Calculations on Cs2CuAuBr2Cl4 (No. 139) with r²SCAN+rVV10 yield a hull distance of 30 meV atom⁻¹, an atomisation energy per atom of 3.05 eV per atom, a volumetric mass density of 4.82 g/cm³ and an E_form (SOC) of -1.276 eV per atom.
Calculations on KScZr2O6 (No. 44) with HSE06+BSE yield a binding energy of the first direct exciton of 0.666 eV, a lowest optically allowed excitonic transition energy of 4.845 eV and a refractive index at 589 nm including excitonic effects of 2.133.
Calculations on MnGaSe3 (No. 62) (calculated at 600 K) with r2SCAN meta-GGA yield a median phonon mean free path for heat conduction of 9.2 nm, a median group velocity v_g of the heat carriers of 1.7 km/s and a thermal-conductivity-weighted median phonon lifetime of 5.2 ps.
Calculations on AgIn3Te4 (No. 115) with HSE06 hybrid DFT yield a computed direct band gap of 0.95 eV, a computed E_g^SOC of 0.34 eV and a computed direct band gap with SOC of 0.81 eV.
With WC, we obtain for a neutral Si vacancy (VSi) in BaAlSiF (No. 129) (32-atom cell, μ_i = μ_i(pure element)) (remark: doubtful) a ΔE_f of 1.33 eV.
With r2SCAN meta-GGA, we obtain for PuTcB2 (No. 62) a N(E_F) of 0.45 per eV per atom.
With r²SCAN+rVV10, we obtain for K3LiNp2Te6 (No. 12) a K 3p electron count per atom (filled states) of 6.0, a K 3p-band center vs. VBM (occupied states) of -13.44 eV, a Np 6d electron count per atom (filled states) of 2.3, a Np 5f electron count per atom (filled states) of 4.0, a Np 5f-band center vs. VBM (occupied states) of -0.78 eV and a Te 5s electron count per atom (filled states) of 1.7.
Calculations on Y5Ga2As (I4/mcm) with r2SCAN meta-GGA yield a volumetric mass density of 5.45 g/cm³.
Calculations on Ca8InGa2 (Immm) with r2SCAN meta-GGA yield a Ga 4p electron count per atom (filled states) of 3.8 and a Ga 4p-band center vs. E_F (occupied states) of -1.22 eV.
With MEAM (force field), we obtain for Co5Cu (P2/m) a VRH shear modulus G of 82.47 GPa, a VRH-averaged elastic modulus E of 216.9 GPa, a Hill-averaged Poisson ratio of 0.315, a longitudinal wave velocity of the polycrystalline aggregate of 5.896 km/s, a v_t (polycrystal) of 3.062 km/s and a Debye temperature (elastic) of 455.1 K.
Calculations on LiAg3 (Pm-3m) with OFR2 (remark: doubtful) yield a density of states within about 0.2 eV of the Fermi energy of 0.332 states/eV per atom and a ⟨v_F⟩ of 9.495 10⁵ m/s.
With r2SCAN meta-GGA, we obtain for Gd2Co2Al (Immm) a volumetric mass density of 7.94 g/cm³, an energy above the lowest-energy combination of other phases of 32 meV atom⁻¹, an atomisation energy per atom of 4.45 eV per atom and a DOS at E_F of 0.76 per eV per atom.
Calculations on PdC10N2H8Br2Cl2 (P-1) with r²SCAN+rVV10 shifted to the HSE06 gap yield a refractive index in the long-wavelength limit of 1.83, an ε_inf of 3.36, a real part of the complex refractive index at 589 nm of 1.88, a long-wavelength birefringence of 0.369, a birefringence Δn at 589 nm of 0.404 and an Abbe's number of 24.
With r²SCAN+rVV10 shifted to the HSE06 gap, we obtain for RbNaAsS3 (No. 12) a refractive index in the long-wavelength limit of 2.06, an ε_inf of 4.26, a real part of the complex refractive index at 589 nm of 2.22, a long-wavelength birefringence of 0.057, a birefringence Δn at 589 nm of 0.234 and an optical absorption edge at 1 μm⁻¹ (direct transitions only) of 2.57 eV.
With r2SCAN meta-GGA, we obtain for CoAg2SnSe4 (I-4) (remark: not the ground state) a formation energy per atom of -0.32 eV per atom.
Calculations on C14H14Br4O5 (P-1) with r²SCAN+rVV10 yield a hole effective mass at 3° from the c* axis of 5.8 m_e, a hole effective mass at 3° from the normal to the bc plane of 11 m_e and an effective mass of holes at 3° to the b-axis of 26 m_e.
With r2SCAN meta-GGA, we obtain for a Heusler Fe2CrSi(110) slab (top layer Fe2CrSi, then Fe2CrSi) a surface energy per unit area of 2.27 J m⁻².
Calculations on Nd5Fe2B6 (No. 166) with r2SCAN meta-GGA yield a N(E_F) of 0.41 per eV per atom.
Calculations on a Cl vacancy (VCl) in C16H13ClO2S (No. 2) with r²SCAN+rVV10 with HSE06 band edges (remark: further charges may be stable) yield an acceptor ionization energy (0/−1) of 3.17 eV and a (0/−1) acceptor level below the conduction band of 0.31 eV.
With perturbation theory (r²SCAN), we obtain for LiZn2GaS4 (No. 121) an ε_inf specified in the AMSET settings of 5.0.
As measured, Al2O3 (phase not stated) has a mean surface energy of 0.9 J/m². Calculations on the (010) surface of Al2O3 (Cc) with r2SCAN meta-GGA yield a surface energy per unit area of 0.64 J m⁻².
Calculations on Y6CO5 (No. 12) with r2SCAN meta-GGA yield a position of the reflectivity dip of 420 nm and a R at the reflectance dip of 7 %.
With rVV10+SOC, we obtain for TiV2S4Se2 (No. 164) (lattice parameters set to TiSn2S4Se2 values) a magnetic moment per atom of 0.24 Bohr magnetons per atom.
Calculations on VSbSe (No. 12) with r²SCAN+rVV10 yield a plasma frequency ω_p of 1.54 eV, an rms band velocity at the Fermi level of 2.37 ×10⁵ m/s, a λ × ρ_0 of 62.9 ×10⁻¹⁶ Ω m², a lowest free-carrier plasma energy of 0.81 eV, a maximum Drude plasma frequency of 2.31 eV and a resistivity scaling figure of merit ρλ for the best axis of 33.7 ×10⁻¹⁶ Ω m².